Computed values

- Hf₂FeCo₂ (No. 71): r²SCAN total magnetic moment 0.00 μB/formula unit